DFT results

1. Sc2Mg2PtAuZn2 in P-4m2, (001)-oriented surface, top layer AuZn, then ScMg: r²SCAN work function φ 4.28 eV
2. Ho2Sc3Se6 in C2/m, (131) surface: r2SCAN+rVV10 work function φ 3.12 eV
3. SmNbB4 in Cmmm, (221) surface: r²SCAN work function φ 3.73 eV
4. Ca2MgNi2 in Immm, (011)-oriented surface, top layer CaNi, then CaNi: r²SCAN work function φ 2.95 eV
5. Sc5Co2 in C2/c, (311)-oriented surface, NSP calculation: r²SCAN work function φ 2.91 eV
6. Ti5O2, (001)-cut slab, ~8 Å thick, outermost Ti replaced by V: HSE06 work function φ 3.20 eV
7. Ni3GaTe2, free-standing 2D crystal, bilayer, one layer rotated by 180°, Te directly above Ni: rVV10 work function φ 4.43 eV
8. ScAuGe in P63mc, (10-12)-oriented surface, top layer Ge, then Au and 2 Sc: r²SCAN work function φ 4.31 eV
9. CePt2Be2N in I4/mmm, (101) surface: PBEsol work function φ 3.37 eV
10. Sr4Ca3Mg in P4/mmm, (001)-oriented surface, top layer Ca, then Sr and Mg: r²SCAN work function φ 2.73 eV
11. B19 TiAu, (101)-oriented surface, top layer Ti, then Ti: r²SCAN work function φ 3.78 eV
12. ZrPd6Zn in P4/mmm, (201)-oriented surface: r²SCAN work function φ 4.55 eV
13. EuIrSi3 in I4mm, (100)-oriented surface, top layer EuIrSi3, then EuIrSi3: r²SCAN work function φ 4.02 eV
14. Ta3Ge in Pnma, (100)-oriented surface: r²SCAN work function φ 3.71 eV
15. PtGeSe in Pca21, (021)-oriented surface, top layer Se, then Pt, Se, half a layer of Ge, Pt and Se: r²SCAN work function φ 4.82 eV
16. Hf2Ta2Al3 in P6/mmm, (10-10)-oriented surface, top layer half a layer of Hf, then Ta2Al: r²SCAN work function φ 3.73 eV